Br1 N1 U1 (P4/nmm, tetragonal) | DFT-PBEsol | Hubbard-I f-to-conduction-band excitation energy 4.4 eV
Br1 Cl1 Eu2 F2 (P4mm, tetragonal) | DFT-PBEsol | Hubbard-I f-to-conduction-band excitation energy 3.4 eV